Computed values

SnZnCdO4 (Pmma, no. 51)
functional: SevenNet-0 (machine-learned potential)
volume of the conventional unit cell: 187.8 Å³
number of formula units Z: 2

Pt7Mg12Ba2 (P-6, no. 174)
functional: r2SCAN
cell volume V: 432.2 Å³
number of formula units Z: 1
volume per atom: 20.58 Å³

PdAuAgIn2 (P3m1)
functional: LDA
unit cell volume: 96.28 Å³
number of formula units Z: 1
volume per atom: 19.26 Å³

ZnAu2Pd (I-4m2, no. 119)
functional: MACE-MPA-0 (machine-learned potential)
unit cell volume: 131.4 Å³
number of formula units Z: 2

CuCr2Se3Br (R-3m)
functional: r2SCAN
unit-cell volume (hexagonal axes): 881.2 Å³
number of formula units Z: 6

cotunnite-type CaH2 (Pnma)
functional: rev-vdW-DF2
unit-cell volume: 139.4 Å³
number of atoms in the cell: 12

Y3Ag (P4/mmm)
functional: r2SCAN
volume of the unit cell (4 atoms): 115.4 Å³

FeCuNa2O4 (P2/m, no. 10)
functional: r²SCAN+U
unit cell volume: 85.92 Å³
number of formula units Z: 1